- chalcopyrite GaAlAs2 (I-42d): DFT-r2SCAN Frohlich coupling (hole) 0.23, Frohlich coupling (electron) 0.16
- PtGeSe (Pca21): DFT-r2SCAN Frohlich coupling (hole) 0.15, Frohlich coupling (electron) 0.11
- HfSe3 (P21/m): DFT-r2SCAN Frohlich coupling (hole) 0.55, Frohlich coupling (electron) 0.68
- AgInS2 (Pna21): DFT-r2SCAN Frohlich coupling (hole) 0.97, Frohlich coupling (electron) 0.38